{"formula": "germanium(IV) sulfide", "sg": "I-42d", "case": "aluminum-for-germanium substitution, in the growth environment that most promotes this defect", "xc": "r²SCAN with HSE06 band edges", "defect formation energy ΔH_D,q (q = +3, E_F = E_V) [eV]": 1.04}
{"formula": "Ag₂MgGeO₄", "sg": "I-4", "case": "silver-site vacancy, 2c site (0, 0.5, 0.25), in equilibrium with the host's decomposition products", "xc": "r²SCAN with HSE06 band edges", "remark": "further charges may be stable", "defect formation energy ΔH_D,q (q = 0, E_F = E_V) [eV]": 1.10, "defect formation energy ΔH_D,q (q = -1, E_F = E_V) [eV]": 2.13}
{"formula": "LiSr₂(CN₂)Br₃", "sg": "Fd-3m", "case": "oxygen-for-nitrogen substitution, in the growth environment that most promotes this defect", "xc": "r²SCAN with HSE06 band edges", "remark": "further charges may be stable", "defect formation energy ΔH_D,q (q = +1, E_F = E_V) [eV]": -1.16, "defect formation energy ΔH_D,q (q = 0, E_F = E_V) [eV]": 2.65, "defect formation energy ΔH_D,q (q = -1, E_F = E_V) [eV]": 6.31}
{"formula": "Sr3TeS2", "sg": "Immm", "case": "F on S's site, in the growth that favours it most", "xc": "r²SCAN+rVV10 with HSE06 band edges", "defect formation energy ΔH_D,q (q = +1, E_F = E_V) [eV]": -1.47, "defect formation energy ΔH_D,q (q = 0, E_F = E_V) [eV]": 1.14}
{"formula": "MgSO4·H2O", "sg": "C2/c", "case": "C on O's site, site 8f at 0.03 0.3 0.1, in the growth that favours it most", "xc": "r²SCAN with HSE06 band edges", "defect formation energy ΔH_D,q (q = +1, E_F = E_V) [eV]": 2.27, "defect formation energy ΔH_D,q (q = 0, E_F = E_V) [eV]": 5.20, "defect formation energy ΔH_D,q (q = -1, E_F = E_V) [eV]": 8.96, "defect formation energy ΔH_D,q (q = -2, E_F = E_V) [eV]": 14.41}
{"formula": "strontium nitride fluoride", "sg": "Fd-3m", "case": "nitrogen interstitial, in the growth environment that most promotes this defect", "xc": "r²SCAN with HSE06 band edges", "defect formation energy ΔH_D,q (q = 0, E_F = E_V) [eV]": 1.59, "defect formation energy ΔH_D,q (q = -1, E_F = E_V) [eV]": 3.27}
{"formula": "Ti2Pd2AlSb", "sg": "I-42d", "case": "Ti vacancy, in the growth that favours it most", "xc": "r²SCAN with HSE06 band edges", "remark": "further charges may be stable", "defect formation energy ΔH_D,q (q = 0, E_F = E_V) [eV]": 2.89, "defect formation energy ΔH_D,q (q = -1, E_F = E_V) [eV]": 3.29, "defect formation energy ΔH_D,q (q = -2, E_F = E_V) [eV]": 3.84, "defect formation energy ΔH_D,q (q = -3, E_F = E_V) [eV]": 4.43, "defect formation energy ΔH_D,q (q = -4, E_F = E_V) [eV]": 5.19}
{"formula": "ilmenite-type calcium tin oxide", "case": "calcium-site vacancy, in the growth environment that most promotes this defect", "xc": "r²SCAN with HSE06 band edges", "defect formation energy ΔH_D,q (q = +2, E_F = E_V) [eV]": 2.30, "defect formation energy ΔH_D,q (q = +1, E_F = E_V) [eV]": 3.15, "defect formation energy ΔH_D,q (q = -1, E_F = E_V) [eV]": 5.55, "defect formation energy ΔH_D,q (q = -2, E_F = E_V) [eV]": 7.41}
{"formula": "Rb2S2", "sg": "P-62m", "case": "S vacancy, site 2e at 0 0 0.32, in the growth that favours it most", "xc": "r²SCAN+rVV10 with HSE06 band edges", "defect formation energy ΔH_D,q (q = 0, E_F = E_V) [eV]": 0.13, "defect formation energy ΔH_D,q (q = -1, E_F = E_V) [eV]": 3.22}
{"formula": "ScAlN₂", "sg": "Pmc2₁", "case": "iron-for-scandium substitution, in the growth environment that most promotes this defect", "xc": "r²SCAN with HSE06 band edges", "defect formation energy ΔH_D,q (q = +3, E_F = E_V) [eV]": -0.89, "defect formation energy ΔH_D,q (q = +2, E_F = E_V) [eV]": -0.88, "defect formation energy ΔH_D,q (q = +1, E_F = E_V) [eV]": -0.37, "defect formation energy ΔH_D,q (q = 0, E_F = E_V) [eV]": 0.55, "defect formation energy ΔH_D,q (q = -1, E_F = E_V) [eV]": 3.52, "defect formation energy ΔH_D,q (q = -2, E_F = E_V) [eV]": 7.58}
{"formula": "Ca₃AlN₃", "sg": "P2₁/c", "case": "aluminum-site vacancy, in the growth environment that most promotes this defect", "xc": "r²SCAN with HSE06 band edges", "remark": "further charges may be stable", "defect formation energy ΔH_D,q (q = +3, E_F = E_V) [eV]": 0.72, "defect formation energy ΔH_D,q (q = +2, E_F = E_V) [eV]": 1.94, "defect formation energy ΔH_D,q (q = +1, E_F = E_V) [eV]": 3.10, "defect formation energy ΔH_D,q (q = 0, E_F = E_V) [eV]": 4.36, "defect formation energy ΔH_D,q (q = -1, E_F = E_V) [eV]": 6.26, "defect formation energy ΔH_D,q (q = -2, E_F = E_V) [eV]": 7.67}
{"formula": "YSc₅N₆", "sg": "C2/m", "case": "antisite yttrium on the scandium sublattice, 4g site at (0, 0.33, 0), under growth conditions most favorable to the defect", "xc": "r²SCAN with HSE06 band edges", "defect formation energy ΔH_D,q (q = 0, E_F = E_V) [eV]": 0.31}
{"formula": "iridium diphosphide", "sg": "P2₁/c", "case": "oxygen-for-phosphorus substitution, crystallographic site 4e at (0.34, 0.62, 0.13), synthesis conditions most favoring the defect", "xc": "r²SCAN with HSE06 band edges", "remark": "further charges may be stable", "defect formation energy ΔH_D,q (q = +1, E_F = E_V) [eV]": 1.06, "defect formation energy ΔH_D,q (q = 0, E_F = E_V) [eV]": 1.84, "defect formation energy ΔH_D,q (q = -1, E_F = E_V) [eV]": 3.04, "defect formation energy ΔH_D,q (q = -3, E_F = E_V) [eV]": 5.83}
{"formula": "HgBeS₂", "sg": "Pna2₁", "case": "antisite mercury on the sulfur sublattice, Wyckoff 4a (0.11, 0.16, 0.6), at the chemical potential limit that most favors the defect", "xc": "r²SCAN with HSE06 band edges", "defect formation energy ΔH_D,q (q = +2, E_F = E_V) [eV]": -0.89, "defect formation energy ΔH_D,q (q = 0, E_F = E_V) [eV]": 3.06, "defect formation energy ΔH_D,q (q = -1, E_F = E_V) [eV]": 5.55, "defect formation energy ΔH_D,q (q = -2, E_F = E_V) [eV]": 8.10, "defect formation energy ΔH_D,q (q = -3, E_F = E_V) [eV]": 10.97, "defect formation energy ΔH_D,q (q = -4, E_F = E_V) [eV]": 13.82}
{"formula": "tetragonal rutile stannic oxide", "case": "molybdenum-for-tin substitution, in the growth environment that most promotes this defect", "xc": "r²SCAN with HSE06 band edges", "remark": "further charges may be stable", "defect formation energy ΔH_D,q (q = +2, E_F = E_V) [eV]": -3.78, "defect formation energy ΔH_D,q (q = +1, E_F = E_V) [eV]": -2.35}
{"formula": "Cu6As4S9", "sg": "P1", "case": "As on Cu's site, site 1a at 0.13 0.05 0.4, in the growth that favours it most", "xc": "r²SCAN with HSE06 band edges", "remark": "further charges may be stable", "defect formation energy ΔH_D,q (q = +2, E_F = E_V) [eV]": 1.21}
{"formula": "hexagonal lithium phosphide", "case": "phosphorus interstitial, in the growth environment that most promotes this defect", "xc": "r²SCAN with HSE06 band edges", "remark": "further charges may be stable", "defect formation energy ΔH_D,q (q = +3, E_F = E_V) [eV]": 0.55, "defect formation energy ΔH_D,q (q = +1, E_F = E_V) [eV]": 1.38, "defect formation energy ΔH_D,q (q = 0, E_F = E_V) [eV]": 1.98, "defect formation energy ΔH_D,q (q = -1, E_F = E_V) [eV]": 2.63}
{"formula": "Ca₃Cu₂Zn₂As₄", "sg": "P-3m1", "case": "antisite calcium on the zinc sublattice, in the growth environment that most promotes this defect", "xc": "r²SCAN with HSE06 band edges", "defect formation energy ΔH_D,q (q = 0, E_F = E_V) [eV]": 1.07}
{"formula": "beta-ZnP2", "sg": "P21/c", "case": "Zn vacancy, site 4e at 0.08 0.25 0.39, in the growth that favours it most", "xc": "r²SCAN with HSE06 band edges", "remark": "further charges may be stable", "defect formation energy ΔH_D,q (q = 0, E_F = E_V) [eV]": 1.95, "defect formation energy ΔH_D,q (q = -1, E_F = E_V) [eV]": 2.21, "defect formation energy ΔH_D,q (q = -2, E_F = E_V) [eV]": 3.01}
{"formula": "Ge₃SiO₈", "sg": "P3₂21", "case": "antisite silicon on the germanium sublattice, growth environment most conducive to this defect, lattice site 6c (0.23, 0.73, 0.01)", "xc": "r²SCAN with HSE06 band edges", "remark": "Its formation energy is below zero at every Fermi level, so either the crystal takes up this defect in bulk, or a competing phase that would limit it isn't listed", "defect formation energy ΔH_D,q (q = 0, E_F = E_V) [eV]": -0.27}
{"formula": "Ba3SnP3", "sg": "P21/c", "case": "Ge on P's site, site 4e at 0.34 0.03 0.08, in the growth that favours it most", "xc": "r²SCAN+rVV10 with HSE06 band edges", "remark": "further charges may be stable", "defect formation energy ΔH_D,q (q = -1, E_F = E_V) [eV]": 1.59}
{"formula": "YMgInS4", "sg": "Imma", "case": "In vacancy, in the growth that favours it most", "xc": "r²SCAN with HSE06 band edges", "defect formation energy ΔH_D,q (q = -3, E_F = E_V) [eV]": 6.91}
{"formula": "In₃PO₄", "sg": "P6₃", "case": "magnesium-for-indium substitution, in the growth environment that most promotes this defect", "xc": "r²SCAN with HSE06 band edges", "defect formation energy ΔH_D,q (q = +1, E_F = E_V) [eV]": 1.33, "defect formation energy ΔH_D,q (q = 0, E_F = E_V) [eV]": 2.01, "defect formation energy ΔH_D,q (q = -1, E_F = E_V) [eV]": 2.83}
{"formula": "wurtzite beryllium telluride", "case": "copper interstitial, in the growth environment that most promotes this defect", "xc": "r²SCAN with HSE06 band edges", "defect formation energy ΔH_D,q (q = +1, E_F = E_V) [eV]": 0.78, "defect formation energy ΔH_D,q (q = 0, E_F = E_V) [eV]": 2.78, "defect formation energy ΔH_D,q (q = -1, E_F = E_V) [eV]": 5.19}